Simulation summary

DFT (r2SCAN) predicts that Ti5KS8 (C2/m) has a V/N of 18.9 Å³/atom.